DFT results

| Formula | Symmetry | Theory | Unit-cell volume [Å³] | Number of atoms in the cell | Volume per atom [Å³] |
|---|---|---|---|---|---|
| β1-NiZn | No. 123 | r²SCAN | 23.12 | 2 | 11.56 |